DFT (r2SCAN) predicts that rhombohedral manganese ruthenium gallium germanide Mn₂Ru₄GaGe [R3̄m] has an E above hull of 0.0 meV/atom, a cohesive energy (E_coh) of 5.15 eV atom⁻¹, a density of states at the Fermi level of 0.53 per eV per atom, a band-structure Sommerfeld coefficient γ_band of 10.08 mJ/(mol K²) and a calculated density of 10.28 g/cm3.
PET-OMAD-S (machine-learned potential) gives trigonal BaSi₂ (external pressure of 0.5 GPa) an entropy S at T = 298.15 K of 96.21 J/(mol K).
DFT (r2SCAN) gives Cr₄AlB₆ MAB phase an E above hull of 0.0 meV/atom, a cohesive energy (E_coh) of 5.34 eV atom⁻¹, a density of states at the Fermi level of 0.27 per eV per atom, a band-structure Sommerfeld coefficient γ_band of 7.0 mJ/(mol K²) and a calculated density of 5.33 g/cm3.
DFT (r2SCAN) gives tetragonal yttrium iron silicide YFeSi [P4/nmm] a phonon contribution to the entropy (T = 50 K) of 5.7 J/(mol K), a phonon contribution to the entropy (T = 100 K) of 24.9 J/(mol K), a phonon contribution to the entropy (T = 200 K) of 61.2 J/(mol K), a phonon contribution to the entropy (T = 298 K) of 87.3 J/(mol K), a phonon contribution to the entropy (T = 600 K) of 137.1 J/(mol K) and a phonon contribution to the entropy (T = 1000 K) of 174.9 J/(mol K).
DFT (r2SCAN) gives hexagonal tungsten molybdenum manganese phosphide WMoMn₂P₄ [P6̄m2] an E above hull of 1 meV/atom, a cohesive energy (E_coh) of 4.77 eV atom⁻¹, a density of states at the Fermi level of 0.43 per eV per atom, a band-structure Sommerfeld coefficient γ_band of 8.16 mJ/(mol K²), a calculated density of 7.64 g/cm3 and a ΔE_f with SOC of -0.564 eV atom⁻¹.
PBEsol+DMFT predicts that tetragonal IrCoPtAl intermetallic [P4mm] has a Sommerfeld parameter γ of 55.40 mJ/(mol K²).
PBEsol+DMFT predicts that VZnAlGa [I-4m2] (1 + 1 superlattice) has a Sommerfeld parameter γ of 7.440 mJ/(mol K²).
DFT (r2SCAN) predicts that CaMg2Co9 [R-3m] has an E above hull of 86 meV/atom, a cohesive energy (E_coh) of 3.95 eV atom⁻¹, a density of states at the Fermi level of 0.67 per eV per atom, a band-structure Sommerfeld coefficient γ_band of 19.0 mJ/(mol K²) and a calculated density of 6.32 g/cm3.